First-principles data

| Compound | Symmetry | Case | Functional | Result |
|---|---|---|---|---|
| Bi₂SnTe₄ (bismuth tin telluride) | R-3m, #166 | - | vdW-DF3-opt2 | volume 33.7 A^3/atom |
| ZrSn2S3Se3 | P3m1 | +1% biaxial strain in the (0001) plane, other dimensions held | PET-OMat-S+D3(BJ) (machine-learned potential) | strain energy Es 2.095 meV atom⁻¹; mean in-plane stress σ∥ (positive = tensile) 1.360 GPa |
| Ti₃Si (titanium silicide) | I4/mmm, #139 | - | r2SCAN | mass per unit volume 4.563 g cm⁻³; ⟨dNN⟩ 2.715 Å; unit cell dimension a 3.840 Å; unit cell dimension c 8.477 Å; mean Si-site bond distance (CN = 12) 2.811 Å |
| diantimony trisulfide (Sb₂S₃) | P2₁/m, #11 | (011) surface, 2 Sb termination above S, from the bulk band edges | HSE06 | conduction band minimum below the vacuum level 3.59 eV |